First-principles data

At the PBEsol on HSE06 bands level, conduction electrons in cubic magnesium sulfide MgS (F-43m) shows a total density-of-states effective mass at 300 K of 0.27 m0, an effective DOS N_eff (T = 300 K) of 0.35 ×10¹⁹ per cm³, a modeled Seebeck coefficient at a carrier concentration of 1 × 10¹⁸ cm⁻³ and 300 K of -280 μV/K, a PF_max (model, 300 K) of 3.4 μW/(cm K²), a high-frequency relative permittivity of 3.70 and a static relative permittivity of 6.3.